Calculated properties

Formula & Symmetry & Case & Functional & Remark & Result \\
\hline
TlBiHgTe3 & Cmcm & - & r2SCAN+rVV10 & - & computed energy gap 0.69 eV \\
NaBaTbCl6 & P-31c & - & r2SCAN+rVV10 & - & Tb–Cl nearest-neighbor distance 2.65 angstrom; Na–Cl nearest-neighbor distance 2.75 angstrom; Ba–Cl nearest-neighbor distance 3.07 angstrom \\
V3SnC2 & P6_3/mmc & cell parameters taken from V3AlC2 & r2SCAN+rVV10 & - & density of states within about 0.4 eV of the Fermi energy 0.673 states/eV per atom \\
amorphous Sb50Se25Te25 & - & - & r2SCAN+rVV10 & a learned potential made the glass & mean Born effective charge of antimony 2.44 e; mean Born effective charge of selenium -2.67 e; mean Born effective charge of tellurium -2.22 e \\
LiIrCl6 & C2 & - & r2SCAN+rVV10 & - & Ir–Cl nearest-neighbor distance 2.30 angstrom; Li–Cl nearest-neighbor distance 2.45 angstrom \\
Mg4RhAg & P4/mmm & Li_Ag center, substituted fraction x = 1/4 & r2SCAN meta-GGA & - & a-axis lattice constant 3.241 angstrom; c-axis length 10.26 angstrom; average distance from the dopant site to its 8 nearest neighbors 2.842 angstrom; relative change in volume per atom 0.343 % \\
amorphous Ge28Se39S33 & - & - & r2SCAN+rVV10 & a learned potential made the glass; its conductivities tend to be high & Cahill-Pohl lower limit to the thermal conductivity at room temperature 0.26 W/m-K; Cahill–Pohl κ_min(T → ∞) 0.27 W/m-K; longitudinal speed of sound 2.21 km/s; vT 1.21 km/s \\
YSc2MgPt2 & P-3m1 & - & r2SCAN meta-GGA & - & product of resistivity and electron mean free path along the least favourable axis 19.2 ×10⁻¹⁶ Ω m² \\
La2CuZn4Al3 & P-4m2 & - & r2SCAN meta-GGA & - & plasma frequency 4.49 eV; √⟨v_F²⟩ 5.95 ×10⁵ m/s; resistivity–mean free path product (ρλ) 15.6 ×10⁻¹⁶ Ω m²; ωp,min 4.24 eV; maximum plasma frequency 4.60 eV; ρ0λ along the best axis 14.0 ×10⁻¹⁶ Ω m² \\
Fe7Co & P2/m & - & r2SCAN + SOC & - & orbital moment μL of Co for spins parallel to [1 0 0.09] 0.065 μ_B; mL(Co) with spins along the c direction 0.069 μ_B \\
CaPtH2F8 & C2/m & - & r2SCAN+rVV10 & - & conduction-band effective mass 8.70 m_e \\
YFeBC & P4/nmm & - & r2SCAN meta-GGA & - & Js 0.50 T; spin polarisation P(EF) -39 % \\
Na2Tl2PtO6 & C2/m & - & HSE06 hybrid DFT & - & computed min. direct gap 2.51 eV; computed band gap in the presence of spin-orbit coupling 2.19 eV; computed smallest same-k valence-to-conduction gap with SOC 2.46 eV \\
NaLaScNbO6 & R3 & - & DFT (PBEsol) & - & formation energy -3.05 eV/atom \\
TlTiF4 & C2/c & - & r2SCAN+U shifted to the HSE06 gap & - & lowest photon energy with direct absorption coefficient α_dir ≥ 1 μm⁻¹ 3.88 eV; computed E_onset − Eg 0.69 eV; lowest photon energy with direct absorption coefficient α_dir ≥ 10 μm⁻¹ 6.02 eV; direct-transition absorption coefficient α(589 nm) 0.00 per μm; limiting efficiency of a 0.5-micrometre-thick solar cell based on the direct absorption spectrum 0.4 % \\
FrYSe2 & R-3m & +1.6% axial strain along [11-20] at fixed cross-section & DFT (PBEsol) & - & lowest optical-branch frequency at the BZ center (negative for an imaginary mode) 46.83 cm-1 \\
CaZn4O5 & I4/mmm & - & MACE-MPA-0 (machine-learned potential) & - & bulk modulus B0 140 GPa \\
Li3BS3 & Pnma & T/K = 600 & r2SCAN meta-GGA & - & κL 1.5 W/m-K; lattice thermal conductivity without isotope scattering 1.5 W/m-K; phonon thermal conductivity for a grain size of 100 nm 1.3 W/m-K; phononic thermal diffusivity 0.68 mm²/s; constant-volume heat capacity 2.15 MJ/(m³ K); Cv-weighted anharmonic phonon linewidth as % of frequency 7.7 \\
Co2NiGaGe2 & Cmmm & - & DFT (PBEsol) & - & net spin moment 0.00 μ_B/atom \\
NaO4Cl & I-42m & - & DD-PBE0 & - & computed energy gap 10.64 eV \\
Fe7Ni5 & Cmmm & (041) surface & r2SCAN meta-GGA & - & surface energy per unit area 2.47 J m-2 \\
BaCa4 & R-3m & - & r2SCAN meta-GGA & - & main component Vzz of the EFG tensor at Ba -13.1 ×10²¹ V/m²; quadrupole asymmetry parameter for barium 0.00; magnitude of CQ(Ba) 75.0 MHz; frequency of the uppermost Ba NQR line 37.5 MHz \\
alpha-Fe6Ga5 & - & - & r2SCAN meta-GGA & - & mean atoms-in-molecules (AIM) charge on Fe 0.04 e; mean atoms-in-molecules (AIM) charge on Ga -0.05 e \\
Fe2CoSn3 & Cmmm & (001) surface & r2SCAN meta-GGA & - & surface energy per unit area 0.88 J m-2 \\